First-principles data

According to PET-OMat-S (machine-learned potential), hexagonal Gd₂Tl intermetallic (space group P6₃/mmc, hexagonal) has a cell volume (6 atoms) of 175.9 Å³.
According to PET-OMAD-S (machine-learned potential), AgCuAl2O4 (space group P-6m2) has a unit cell volume of 83.54 Å³ and a number of atoms in the cell of 8.